LaMgPtAl (Amm2); r²SCAN; colour CIELAB (L*) 80; colour CIELAB (a*) -1; colour CIELAB (b*) 1; colour CIELAB (C*) 1
Ti4SnC2S (P-6m2); r²SCAN; colour CIELAB (L*) 75; colour CIELAB (a*) 0.00; colour CIELAB (b*) 6; colour CIELAB (C*) 6
Bi2Pd4Ba (I4/mcm, tetragonal); r²SCAN; colour CIELAB (L*) 71; colour CIELAB (a*) 3; colour CIELAB (b*) -1; colour CIELAB (C*) 3
BeLaH5 (Imm2, orthorhombic); r²SCAN; colour CIELAB (L*) 55; colour CIELAB (a*) 0.00; colour CIELAB (b*) -2; colour CIELAB (C*) 2